Calculated properties

triclinic ClLuMoO₄ (space group P1̄, no. 2), holes in the valence band / HSE06 + spin-orbit coupling / peak τ-scaled power factor σS²/τ at 300 K 25 ×10¹⁰ W/(m K² s) / peak τ-scaled power factor σS²/τ at 600 K 32 ×10¹⁰ W/(m K² s) / peak τ-scaled power factor σS²/τ at 900 K 35 ×10¹⁰ W/(m K² s)
tetragonal mercury cadmium zinc sulfide (Hg₂CdZnS₄) (space group I4̄2m, no. 121), electron transport / HSE06 + spin-orbit coupling / peak τ-scaled power factor σS²/τ at 300 K 1.4 ×10¹⁰ W/(m K² s) / peak τ-scaled power factor σS²/τ at 600 K 3.9 ×10¹⁰ W/(m K² s) / peak τ-scaled power factor σS²/τ at 900 K 7.0 ×10¹⁰ W/(m K² s)
triclinic barium titanium nitride (Ba₅Ti₂N₆) (space group P1̄, no. 2), electron transport / r²SCAN + spin-orbit coupling / peak τ-scaled power factor σS²/τ at 300 K 4.5 ×10¹⁰ W/(m K² s) / peak τ-scaled power factor σS²/τ at 600 K 11 ×10¹⁰ W/(m K² s) / peak τ-scaled power factor σS²/τ at 900 K 16 ×10¹⁰ W/(m K² s)
YSbSe3 (space group P21/m), electrons / HSE06 + spin-orbit coupling / peak τ-scaled power factor σS²/τ at 300 K 6.1 ×10¹⁰ W/(m K² s) / peak τ-scaled power factor σS²/τ at 600 K 12 ×10¹⁰ W/(m K² s) / peak τ-scaled power factor σS²/τ at 900 K 19 ×10¹⁰ W/(m K² s)
orthorhombic CuSSe₂SrY (space group Cmcm, no. 63), holes in the valence band / HSE06 + spin-orbit coupling / peak τ-scaled power factor σS²/τ at 300 K 6.0 ×10¹⁰ W/(m K² s) / peak τ-scaled power factor σS²/τ at 600 K 19 ×10¹⁰ W/(m K² s) / peak τ-scaled power factor σS²/τ at 900 K 35 ×10¹⁰ W/(m K² s)
monoclinic tin(IV) sulfite (Sn(SO₃)₂) (space group P2₁/c, no. 14), electron transport / r²SCAN + spin-orbit coupling / peak τ-scaled power factor σS²/τ at 600 K 25 ×10¹⁰ W/(m K² s) / peak τ-scaled power factor σS²/τ at 900 K 41 ×10¹⁰ W/(m K² s)
spinel MgGa2O4 (space group Fd-3m), electrons / HSE06 + spin-orbit coupling / peak τ-scaled power factor σS²/τ at 300 K 2.3 ×10¹⁰ W/(m K² s) / peak τ-scaled power factor σS²/τ at 600 K 6.5 ×10¹⁰ W/(m K² s) / peak τ-scaled power factor σS²/τ at 900 K 12 ×10¹⁰ W/(m K² s)
tetragonal hafnium orthosilicate (HfSiO₄) (space group I4₁/amd, no. 141), electron transport / HSE06 + spin-orbit coupling / peak τ-scaled power factor σS²/τ at 300 K 38 ×10¹⁰ W/(m K² s) / peak τ-scaled power factor σS²/τ at 600 K 62 ×10¹⁰ W/(m K² s) / peak τ-scaled power factor σS²/τ at 900 K 71 ×10¹⁰ W/(m K² s)
RbVO2(SO4)·3H2O (space group P21), electrons / HSE06 + spin-orbit coupling (remark: The electrons are so heavy that they may hop rather than move in bands, which the calculation assumes) / peak τ-scaled power factor σS²/τ at 300 K 13 ×10¹⁰ W/(m K² s) / peak τ-scaled power factor σS²/τ at 600 K 16 ×10¹⁰ W/(m K² s) / peak τ-scaled power factor σS²/τ at 900 K 15 ×10¹⁰ W/(m K² s)
monoclinic potassium hexafluoroyttrate, electron transport / r²SCAN + spin-orbit coupling / peak τ-scaled power factor σS²/τ at 600 K 8.9 ×10¹⁰ W/(m K² s) / peak τ-scaled power factor σS²/τ at 900 K 16 ×10¹⁰ W/(m K² s)
tetragonal Ag₂BeSe₄Si (space group I4̄, no. 82), holes in the valence band / r²SCAN + spin-orbit coupling / peak τ-scaled power factor σS²/τ at 300 K 30 ×10¹⁰ W/(m K² s) / peak τ-scaled power factor σS²/τ at 600 K 51 ×10¹⁰ W/(m K² s) / peak τ-scaled power factor σS²/τ at 900 K 58 ×10¹⁰ W/(m K² s)
GeOF2 (space group Pnna), holes / r²SCAN + spin-orbit coupling (remark: The holes are so heavy that they may hop rather than move in bands, which the calculation assumes) / peak τ-scaled power factor σS²/τ at 300 K 17 ×10¹⁰ W/(m K² s) / peak τ-scaled power factor σS²/τ at 600 K 18 ×10¹⁰ W/(m K² s) / peak τ-scaled power factor σS²/τ at 900 K 18 ×10¹⁰ W/(m K² s)
tetragonal Ag₂SiTe₄Zn (space group I4̄, no. 82), electron transport / r²SCAN + spin-orbit coupling (remark: The undoped crystal's own electrons and holes change the coefficient by 10 μV/K or more up to 10¹⁸ per cm³ at 900 K, and the second set's often at heavier doping and lower temperature too. Those values hang on the gap, and on giving electrons and holes the same relaxation time. r2SCAN usually makes a gap too narrow. HSE06 gives these bands a gap of 1.38 eV) / peak τ-scaled power factor σS²/τ at 300 K 5.3 ×10¹⁰ W/(m K² s) / peak τ-scaled power factor σS²/τ at 600 K 16 ×10¹⁰ W/(m K² s) / peak τ-scaled power factor σS²/τ at 900 K 28 ×10¹⁰ W/(m K² s)
tetragonal rubidium tetrafluoroaurate (RbAuF₄) (space group I4/mcm, no. 140), holes in the valence band / r²SCAN + spin-orbit coupling (remark: The holes are so heavy that they may hop rather than move in bands, which the calculation assumes) / peak τ-scaled power factor σS²/τ at 300 K 8.1 ×10¹⁰ W/(m K² s) / peak τ-scaled power factor σS²/τ at 600 K 5.5 ×10¹⁰ W/(m K² s) / peak τ-scaled power factor σS²/τ at 900 K 4.0 ×10¹⁰ W/(m K² s)
Sr2SnBiP (space group P21/m), electrons / r²SCAN + spin-orbit coupling (remark: The undoped crystal's own electrons and holes change the coefficient by 10 μV/K or more up to 10¹⁸ per cm³ at 600 K and up to 10¹⁹ at 900 K, and the second set's often at heavier doping and lower temperature too. Those values hang on the gap, and on giving electrons and holes the same relaxation time. r2SCAN usually makes a gap too narrow. HSE06 gives these bands a gap of 0.40 eV) / highest power factor normalised by the relaxation time at 300 K with a Seebeck coefficient of magnitude no less than 100 microvolts per K 2.8 ×10¹⁰ W/(m K² s)
triclinic TlC₃H₂S (space group P1̄, no. 2), holes in the valence band / HSE06 + spin-orbit coupling / peak τ-scaled power factor σS²/τ at 300 K 15 ×10¹⁰ W/(m K² s) / peak τ-scaled power factor σS²/τ at 600 K 25 ×10¹⁰ W/(m K² s) / peak τ-scaled power factor σS²/τ at 900 K 28 ×10¹⁰ W/(m K² s)